DFT results

Task: estimate the r²SCAN result for BaPt2In2 (I4/mmm).
Answer: imaginary dielectric function ε<sub>2</sub> (interband only) at 0.5 eV 38, imaginary dielectric function ε<sub>2</sub> (interband only) at 0.75 eV 38, imaginary dielectric function ε<sub>2</sub> (interband only) at 1 eV 31, imaginary dielectric function ε<sub>2</sub> (interband only) at 1.25 eV 19, imaginary dielectric function ε<sub>2</sub> (interband only) at 1.5 eV 15 and imaginary dielectric function ε<sub>2</sub> (interband only) at 2 eV 8.0

Task: estimate the r²SCAN result for the 119Sn Mössbauer spectrum of Hf2ZrSnN (Cmcm).
Answer: Sn isomer shift relative to CaSnO<sub>3</sub> or SnO<sub>2</sub> 1.66 mm/s, tin quadrupole splitting Δ -1.08 mm/s, Sn-site V<sub>zz</sub> 12.9 ×10²¹ V/m² and EFG asymmetry parameter η at the Sn site 0.33

In experiments on VS (phase not stated), the formation enthalpy is -188 kJ/mol (298 K).
Task: estimate the r²SCAN result for VS (P-6m2, No. 187).
Answer: E<sub>f</sub> -1.0 eV per atom

Q: What does r²SCAN give for AgAl<sub>3</sub> (Pmmn, No. 59)?
A: The real part of the dielectric constant at a wavelength of 633 nm is -37 and the dielectric loss factor ε″ at 633 nm wavelength is 36.

Task: estimate the AMSET without the carriers' screening of phonons (r2SCAN's bands fitted to HSE06's, with spin-orbit coupling) result for LiSi2N3 (Cmc21).
Answer: AMSET-calculated hole mobility μ<sub>h</sub> at 600 K 5 cm² V⁻¹ s⁻¹, (S²σ)_max for hole doping (AMSET, T = 600 K) 7.9 μW/(cm K²), Seebeck coefficient calculated with AMSET at 600 K and a hole concentration of 10¹⁹ cm⁻³ 516 μV/K, p-type zT_max at 600 K for an assumed κ<sub>lat</sub> 0.41, μ<sub>h</sub> (AMSET, 600 K, second-best axis) 4 cm² V⁻¹ s⁻¹ and inverse hole lifetime due to polar phonons in the impurity-free crystal at 600 K 144.3 per ps

Q: What does PET-MAD-S 1.6+D3(BJ) (machine-learned potential) give for In<sub>2</sub>AlSb<sub>3</sub> (P3m1, No. 156)?
A: The E<sub>f</sub> is -0.2 eV per atom.

Q: What does r²SCAN give for Gd<sub>2</sub>IrO<sub>6</sub> (P2<sub>1</sub>2<sub>1</sub>2<sub>1</sub>, No. 19) (temp. 600 K)?
A: The intragranular κ<sub>lat</sub> along the a axis (grain size 100 nm) is 1.6 W/mK, the b-axis lattice thermal conductivity of a single 100 nm grain is 1.6 W/mK and the lattice thermal conductivity κ<sub>L</sub> of an individual 100 nm crystallite along the c axis is 1.5 W/mK.

Q: What does r²SCAN give for Ga (Cmcm, No. 63) (6 GPa)?
A: The DOS within ~0.2 eV of E<sub>F</sub> is 0.293 states/eV per atom and the average Fermi velocity is 15.27 10⁵ m/s.

Q: What does r²SCAN give for KOs<sub>2</sub>O<sub>6</sub> (P-1, No. 2)?
A: The net magnetic moment μ is 0.0 μ_B/atom.

Task: estimate the r²SCAN result for Rb<sub>2</sub>TaNbO<sub>6</sub> (Imm2, No. 44) (under +1.12% shear between [010] and [100]).
Answer: electron band mass 0.56 m₀

Task: estimate the r2SCAN+rVV10 result for Na₂UI₆ (No. 148).
Answer: density of states effective mass for electrons 13 m₀, N<sub>c</sub> at room temperature 1.2e+21 per cm³, energy offset of the next same-spin conduction band 0.00 eV, hole effective mass m<sub>p</sub>* 11 m₀, hole density-of-states effective mass 8.0 m₀ and 300 K effective density of valence-band states N<sub>V</sub> 5.7e+20 per cm³

Q: What does r²SCAN give for NbNiSn (F-43m, No. 216)?
A: The average volume of niobium atoms by Bader partitioning is 16.1 Å^3, the average volume of nickel atoms by Bader partitioning is 15.2 Å^3 and the average volume of tin atoms by Bader partitioning is 22.0 Å^3.

Task: estimate the r2SCAN+rVV10 result for a neutral Cd vacancy in Li3Cd6In3Te4Se8 (P-4).
Answer: vacancy-induced change in total magnetic moment 0.00 μB

Q: What does LDA give for Co5Ir (P4/mmm)?
A: The net magnetic moment μ is 1.2 μ_B/atom.

Q: What does r²SCAN give for ZnPdF<sub>6</sub> (R-3, No. 148) (temp. 300 K)?
A: The percentage ratio of third-order to harmonic forces under classical thermal sampling is 17, the 100 × τ<sub>4ph</sub>⁻¹/τ<sub>total</sub>⁻¹ for heat-carrying modes is 9 and the percentage of lattice thermal conductivity from wave-like tunnelling is 4.

Task: estimate the r²SCAN result for the (100) surface of LuNiGa4 (Cmcm) (ending in LuNiGa4 over LuNiGa4).
Answer: mean of the two principal surface stresses (tension positive) 2.5 N/m

Task: estimate the r2SCAN+rVV10 result for Sr<sub>2</sub>AgAuSb<sub>2</sub> (P-6m2, No. 187) (remark: metallic, and in good metals electrons carry most of the heat).
Answer: B/G 1.65, v<sub>l</sub> 3.66 km s⁻¹, shear wave velocity 2.12 km s⁻¹, average acoustic velocity 2.35 km s⁻¹, Debye temperature θ<sub>D</sub> 231 K and minimal lattice thermal conductivity (k<sub>min</sub>) 0.48 W/mK

Task: estimate the HISS result for La<sub>8</sub>Al<sub>2</sub>Ge (0 0 1) (C2/m, No. 12) (6.7-Å-thick slab).
Answer: computed energy band gap 0.0 eV

Task: estimate the HSE06 with spin–orbit coupling result for hole transport in In<sub>4</sub>Se<sub>3</sub> (Pnnm, No. 58).
Answer: Seebeck coefficient at room temperature and a carrier concentration of 1e+18 cm⁻³ 369 μV/K, Seebeck coefficient at room temperature and a carrier concentration of 1e+19 cm⁻³ 176 μV/K and Seebeck coefficient at room temperature and a carrier concentration of 1e+20 cm⁻³ 43 μV/K

Task: estimate the HSE06 result for Ba<sub>2</sub>BiH (P4/nmm, No. 129).
Answer: computed smallest direct gap 1.158 eV, VRH shear modulus G 20.68 GPa, modulus of elasticity (Hill average) 50.29 GPa, elastic stiffness constant C<sub>11</sub> 55.96 GPa, elastic stiffness constant C<sub>12</sub> 17.62 GPa and elastic stiffness constant C<sub>13</sub> 11.32 GPa

Task: estimate the r2SCAN+rVV10 result for C<sub>18</sub>H<sub>20</sub>N<sub>4</sub>NiO<sub>6</sub> (P-1, No. 2).
Answer: E above hull 132 meV/atom, crystal binding energy relative to isolated atoms 4.98 eV per atom and theoretical density 1.73 g cm⁻³

Task: estimate the r²SCAN result for CaIrSb (Pnma, No. 62).
Answer: PDOS(E<sub>F</sub>) of calcium 3d orbitals per eV per atom of Ca 0.26, PDOS(E<sub>F</sub>) of iridium 5d orbitals per eV per atom of Ir 0.55, PDOS(E<sub>F</sub>) of antimony 5s orbitals per eV per atom of Sb 0.042 and PDOS(E<sub>F</sub>) of antimony 5p orbitals per eV per atom of Sb 0.39

Task: estimate the r2SCAN+rVV10 result for Hf2MoO7 (R3m).
Answer: E<sub>f</sub> -2.9 eV per atom

Task: estimate the r2SCAN+U shifted to the HSE06 gap result for TlCr3O8 (C2/m).
Answer: long-wavelength refractive index 2.21, high-frequency relative permittivity 4.88, refractive index at 589 nm 2.35, zero-frequency electronic birefringence Δn(0) 0.077, birefringence at 589 nm 0.123 and V-number 10